First-principles data

Within r2SCAN+U, Ba6Ni5O15 (R32) (at 300 K) is found to have a frequency below which heat is carried (50%) of 40 cm-1 and a frequency below which heat is carried (90%) of 157 cm-1.
Hg2IKO2 (No. 180) (for T = 300 K) was studied in r2SCAN+rVV10, where its frequency below which heat is carried (50%) equals 48 cm-1 and its frequency below which heat is carried (90%) equals 179 cm-1.